Calculated properties

We ran HSE12 on RhCo2Al4 (R-3m) and found that its density of states within about 0.2 eV of the Fermi level is 0.456 states/eV per atom.
We ran rev-vdW-DF2 on the (110) surface of TiSe (Pnma) (9.0 Å film) and found that its calculated band gap is 0.00 eV.
We ran r²SCAN with HSE06 band edges on a zirconium substitutional on scandium (Zr<sub>Sc</sub>) in monoclinic Sc<sub>2</sub>Se<sub>2</sub>S (C2/m, No. 12) (site 4g at 0 0.34 0) and found that its transition level above valence band (+1/0) is 1.52 eV and its transition level below conduction band (+1/0) is 0.01 eV.
We ran r²SCAN on orthorhombic NpOsSi (Pnma, No. 62) and found that its mean Bader charge (Np) is 1.27 e, its mean Bader charge (Os) is -1.42 e and its mean Bader charge (Si) is 0.14 e.
When Mg2Ru2SnGe (P4mm) is calculated with r²SCAN, the bulk modulus is 86 GPa.
We ran r²SCAN on monoclinic SrCa<sub>5</sub>O<sub>6</sub> (C2/m, No. 12) and found that its mean phonon frequency (Sr) is 163 cm-1, its mean phonon frequency (Ca) is 232 cm-1 and its mean phonon frequency (O) is 338 cm-1.
We ran HSE06 + spin-orbit coupling on hole carriers in monoclinic Ag<sub>2</sub>CdSiTe<sub>3</sub>Se (Cm, No. 8) and found that its Seebeck coefficient at 600 K (doping 1e+18 per cm³) is 570 μV/K, its Seebeck coefficient at 600 K (doping 1e+19 per cm³) is 378 μV/K, its Seebeck coefficient at 600 K (doping 1e+20 per cm³) is 215 μV/K and its Seebeck coefficient at 600 K (doping 1e+21 per cm³) is 97 μV/K.
We ran r²SCAN on monoclinic Ba<sub>2</sub>YAlO<sub>5</sub> (P2<sub>1</sub>/c, No. 14) and found that its elastic constant (C44) is 66.8 GPa, its elastic constant (C55) is 38.7 GPa, its elastic constant (C66) is 46.9 GPa, its elastic constant (C15) is 28.6 GPa, its elastic constant (C25) is 8.6 GPa and its elastic constant (C35) is 18.5 GPa.
We ran r²SCAN on rhombohedral Sr<sub>6</sub>Ir<sub>5</sub>O<sub>15</sub> (R32, No. 155) and found that its bulk over shear modulus is 2.57, its longitudinal sound speed is 4.47 km/s, its transverse sound speed is 2.26 km/s, its mean sound speed is 2.54 km/s, its Debye temperature is 316 K and its minimum lattice thermal conductivity is 0.87 W/(m K).
When Pna21 ZnGeN2(010) on Cm AlGa3N4(010) [wurtzite (11-20)] is calculated with r²SCAN+rVV10 with HSE06 band edges, the valence offset (film less substrate) is 0.0118 eV and the conduction offset (film less substrate) is -0.456 eV.
When hexagonal Ca<sub>2</sub>Au<sub>3</sub>Zn<sub>6</sub> (P-62m, No. 189) is calculated with r²SCAN, the resistivity times mean free path along worst axis is 20.1 ×10⁻¹⁶ Ω m².
We ran r²SCAN on the (001) surface of CaAl2O4 (P21/c) (ending in O over 2 O, from the bulk band edges) and found that its surface ionization energy is 7.13 eV.
We ran r²SCAN+U on Mn3In2O8 (C2/m) and found that its magnetisation is 0.24 T and its spin polarisation at Fermi level is 100 %.
When InSn2Sb3 (Cmcm) is calculated with PET-OMat-S (machine-learned potential), the volume is 29.3 Å³ per atom.
We ran r²SCAN+U on K2NaCrF6 (Fm-3m) and found that its mean spins with what they induce (Cr) is 3 μB.
We ran r²SCAN on monoclinic La<sub>8</sub>PtZn<sub>2</sub> (C2/m, No. 12) and found that its colour CIELAB (L*) is 86, its colour CIELAB (a*) is -1, its colour CIELAB (b*) is 2 and its colour CIELAB (C*) is 2.